We ran r²SCAN on Cu4In3Si4BS16 (space group P-4, tetragonal) and found that its total spin moment is 0.00 μB/formula unit. When InTaS2 (space group P6_3/mmc, hexagonal) is calculated with r²SCAN, the total magnetic moment is 0.00 μB/formula unit. We ran GGA-PBEsol on Mg3NiO4 (space group I4/mmm, tetragonal) and found that its magnetic moment is 0.00 μB/formula unit. When Ti3O4 (space group Pm-3m) is calculated with r2SCAN+rVV10, the total spin moment is 0.00 μB/formula unit.